First-principles data

compound; symmetry; functional; average net Bader charge per Pd atom [e]; average net Bader charge per Ge atom [e]; average net Bader charge per O atom [e]
Pd2GeO6; Pnnm; r²SCAN; 1.55; 2.51; -0.93